DFT results

PaTl3Se4 (space group Cmmm)
functional: r2SCAN+rVV10
Se 4p orbital occupancy per atom: 4.3
mean energy of the filled selenium 4p states measured from the valence band edge: -2.62 eV

hexagonal Ge2Sb2Te5 (space group P-3m1)
functional: r2SCAN+rVV10
Ge 4s orbital occupancy per atom: 1.9
mean energy of the filled germanium 4s states measured from the valence band edge: -7.59 eV
Ge 4p orbital occupancy per atom: 2.2
Sb 5s orbital occupancy per atom: 1.9
mean energy of the filled antimony 5s states measured from the valence band edge: -9.27 eV
Sb 5p orbital occupancy per atom: 2.8

Ga2Mg6Ca (space group P4/mmm)
functional: DFT (r2SCAN)
Ga 4s orbital occupancy per atom: 1.5
occupied Ga 4s band centre relative to EF: -6.25 eV
Ga 4p orbital occupancy per atom: 3.4
occupied Ga 4p band centre relative to EF: -2.04 eV

La3SbO7 (space group Cmcm)
functional: DFT (r2SCAN)
La 5d orbital occupancy per atom: 1.1
mean energy of the filled lanthanum 5d states measured from the valence band edge: -2.03 eV
La 4f orbital occupancy per atom: 0.2
mean energy of the filled lanthanum 4f states measured from the valence band edge: -1.06 eV
Sb 5s orbital occupancy per atom: 0.7
mean energy of the filled antimony 5s states measured from the valence band edge: -7.56 eV

In4CaSrO8 (space group R3m)
functional: DFT (r2SCAN)
In 5s orbital occupancy per atom: 0.6
mean energy of the filled indium 5s states measured from the valence band edge: -4.41 eV
In 5p orbital occupancy per atom: 0.8
mean energy of the filled indium 5p states measured from the valence band edge: -2.58 eV
O 2p orbital occupancy per atom: 5.0
mean energy of the filled oxygen 2p states measured from the valence band edge: -1.61 eV

Sn2CuV (space group P4/nmm)
functional: DFT (r2SCAN)
Sn 5p orbital occupancy per atom: 2.9
occupied Sn 5p band centre relative to EF: -3.56 eV

BiPtNi (space group P-3m1)
functional: r2SCAN+rVV10
Bi 6p orbital occupancy per atom: 3.1
occupied Bi 6p band centre relative to EF: -3.14 eV

Rh2SiSb (space group Pmc21)
functional: DFT (r2SCAN)
Sb 5p orbital occupancy per atom: 3.1
occupied Sb 5p band centre relative to EF: -4.29 eV

IrRh2Cr (space group P4/mmm)
functional: DFT (r2SCAN)
Cr 3d orbital occupancy per atom: 4.9
occupied Cr 3d band centre relative to EF: -2.46 eV
Rh 4d orbital occupancy per atom: 8.2
occupied Rh 4d band centre relative to EF: -3.21 eV
Ir 5d orbital occupancy per atom: 7.9
occupied Ir 5d band centre relative to EF: -3.42 eV

GdNiCuSi2 (space group I-4m2)
functional: DFT (r2SCAN)
Gd 5d orbital occupancy per atom: 2.4
occupied Gd 5d band centre relative to EF: -2.91 eV
Gd 4f orbital occupancy per atom: 7.0
occupied Gd 4f band centre relative to EF: -4.97 eV
Ni 3d orbital occupancy per atom: 8.9
occupied Ni 3d band centre relative to EF: -2.08 eV

CHF2KO4S2 (space group P2_1/c)
functional: r2SCAN+rVV10
K 3p orbital occupancy per atom: 6.0
mean energy of the filled potassium 3p states measured from the valence band edge: -11.41 eV
H 1s orbital occupancy per atom: 0.6
mean energy of the filled hydrogen 1s states measured from the valence band edge: -6.28 eV
C 2p orbital occupancy per atom: 3.6
mean energy of the filled carbon 2p states measured from the valence band edge: -3.64 eV

CmAg5 (space group F-43m)
functional: DFT (r2SCAN)
Cm 6d orbital occupancy per atom: 2.4
centroid of the occupied Cm 6d PDOS (EF = 0): -2.64 eV
Cm 5f orbital occupancy per atom: 7.1
centroid of the occupied Cm 5f PDOS (EF = 0): -4.18 eV
Ag 4d orbital occupancy per atom: 9.8
occupied Ag 4d band centre relative to EF: -5.04 eV

CuYb2Ge6 (space group C2/m)
functional: DFT (r2SCAN)
Yb 5d orbital occupancy per atom: 2.0
occupied Yb 5d band centre relative to EF: -3.99 eV
Yb 4f orbital occupancy per atom: 13.7
occupied Yb 4f band centre relative to EF: -0.33 eV
Cu 3d orbital occupancy per atom: 9.7
occupied Cu 3d band centre relative to EF: -3.76 eV

Ga4Y (space group P2_1/m)
functional: DFT (r2SCAN)
Y 4d orbital occupancy per atom: 2.1
occupied Y 4d band centre relative to EF: -2.28 eV
Ga 4s orbital occupancy per atom: 1.0
occupied Ga 4s band centre relative to EF: -7.03 eV
Ga 4p orbital occupancy per atom: 2.2
occupied Ga 4p band centre relative to EF: -3.59 eV

GaSrBaSi (space group Amm2)
functional: DFT (r2SCAN)
Ba 5p orbital occupancy per atom: 6.0
occupied Ba 5p band centre relative to EF: -13.75 eV
Ga 4s orbital occupancy per atom: 1.4
occupied Ga 4s band centre relative to EF: -5.85 eV
Ga 4p orbital occupancy per atom: 2.8
occupied Ga 4p band centre relative to EF: -1.64 eV

Sc2Te (space group Pnma)
functional: DFT (r2SCAN)
Sc 3d orbital occupancy per atom: 2.0
occupied Sc 3d band centre relative to EF: -1.49 eV
Te 5s orbital occupancy per atom: 1.7
occupied Te 5s band centre relative to EF: -12.79 eV
Te 5p orbital occupancy per atom: 4.6
occupied Te 5p band centre relative to EF: -4.56 eV